DFT results

r2SCAN meta-GGA predicts that Sr2Cu2SeSF2 (space group P4mm) has a strongest infrared line of 238 cm-1, a strongest infrared line's intensity of 535 km/mol, a total infrared intensity of 1981 km/mol and a highest polar longitudinal frequency of 391 cm-1.

r2SCAN meta-GGA gives B4CO4 (space group I-4) a strongest infrared line of 1174 cm-1, a strongest infrared line's intensity of 1732 km/mol, a total infrared intensity of 9004 km/mol and a highest polar longitudinal frequency of 1320 cm-1.